Cd<sub>2</sub>ZnSe<sub>3</sub> in Cm was studied in Stillinger-Weber (force field), where its unit cell volume (Z = 2) equals 310.7 Å³. Within AM05, V<sub>4</sub>FeW<sub>3</sub> in Im-3m is found to have a volume of the unit cell of 215.1 Å³ and a number of atoms in the cell of 16. SI<sub>2</sub> in P4<sub>2</sub>/mnm was studied in rev-vdW-DF2, where its unit-cell volume (Z = 2) equals 221.7 Å³. Within r2SCAN+rVV10, BiScV<sub>2</sub>O<sub>8</sub> in I-4m2 is found to have a unit-cell volume (Z = 2) of 309.6 Å³. TbNi6Si4 in P-6m2 was studied in DFT (r2SCAN), where its volume of the conventional unit cell equals 136.9 Å³, its number of formula units Z equals 1 and its volume per atom equals 12.45 Å³. Within HSEsol, Li<sub>2</sub>ZnGaAlS<sub>5</sub> in C2 is found to have a cell volume (Z = 4) of 775.6 Å³. GaAl<sub>5</sub>As<sub>6</sub> in Pmm2 was studied in GFN1-xTB (tight binding), where its volume of the conventional unit cell equals 264.5 Å³ and its number of formula units Z equals 1. half-Heusler MgCuSb in F-43m was studied in DFT (r2SCAN), where its unit cell volume (12 atoms) equals 236.8 Å³ and its volume per atom equals 19.73 Å³. Within DFT (r2SCAN), Sr<sub>2</sub>CrMoO<sub>6</sub> in I4/mmm is found to have a unit cell volume (Z = 4) of 478.8 Å³. Within DFT (r2SCAN), α-MoO<sub>3</sub> in Pnma is found to have a unit-cell volume of 208.0 Å³ and a number of atoms in the cell of 16. ordered CuZn<sub>2</sub>Ge<sub>0.5</sub>Si<sub>0.5</sub> in P-6m2 was studied in r2SCAN+D3(BJ), where its unit-cell volume (8 atoms) equals 114.6 Å³. Within r2SCAN+rVV10, Ca11Te9Br4 in C2/m is found to have a volume of the conventional unit cell (Z = 2) of 1600 Å³. Sn3S5Se in P31m was studied in SevenNet-l3i5+D3(BJ) (machine-learned potential), where its volume of the unit cell equals 209.0 Å³ and its number of atoms in the cell equals 9. Within PET-MAD-S 1.6 (machine-learned potential), rock-salt NaBr in Fm-3m is found to have a conventional cell volume of 210.6 Å³ and a number of atoms in the cell of 8. BaRh2Ge4S6 in Pbca was studied in HSEsol, where its unit-cell volume equals 998.9 Å³ and its number of atoms in the cell equals 52. Li<sub>3</sub>AgBr<sub>2</sub> in I4/mmm was studied in hybrid DFT (HSE06), where its unit cell volume equals 251.7 Å³, its number of atoms in the cell equals 12 and its volume per atom equals 20.98 Å³. cubic K3Bi in Fm-3m was studied in PBE+D3, where its unit cell volume equals 650.2 Å³ and its number of formula units Z equals 4. Within r2SCAN+rVV10, La<sub>3</sub>Ni<sub>4</sub>Si<sub>4</sub> in I4/mmm is found to have a volume of the unit cell (Z = 2) of 397.3 Å³ and a volume per atom of 18.06 Å³. InAl3As2Sb2 in Pm was studied in PET-OMAD-S (machine-learned potential), where its conventional cell volume equals 216.8 Å³, its number of formula units Z equals 1 and its volume per atom equals 27.11 Å³. Cr<sub>2</sub>W<sub>5</sub> in C2/m was studied in DFT (PBEsol), where its unit cell volume (Z = 2) equals 203.0 Å³ and its volume per atom equals 14.50 Å³. PbMg<sub>7</sub>S<sub>6</sub>Se<sub>2</sub> in P3m1 was studied in PET-MAD-S 1.6 (machine-learned potential), where its unit-cell volume (16 atoms) equals 398.8 Å³. CaAuAs in P6<sub>3</sub>/mmc was studied in MACE-MPA-0 (machine-learned potential), where its volume of the conventional unit cell (Z = 2) equals 136.3 Å³ and its volume per atom equals 22.72 Å³. Within DFT (r2SCAN), Ni<sub>6</sub>BiSb<sub>5</sub> in P-62m is found to have a unit cell volume (12 atoms) of 209.9 Å³. Within r2SCAN+D3(BJ), S in Cmme is found to have a unit-cell volume (8 atoms) of 192.6 Å³.